1. orthorhombic GaO (gallium(II) oxide) [Pbca, #61]: r²SCAN magnetic moment per formula unit 0.00 μB
2. RbInNpCl6 [P42nm]: r2SCAN+rVV10 net moment 3.00 μB/formula unit
3. tetragonal As2 Ni2 Zn1 [I4/mmm, #139]: r2SCAN+rVV10 total spin moment per formula unit 0.00 μB
4. CaGa2 [Imma]: r²SCAN total spin moment 0.00 μB per formula unit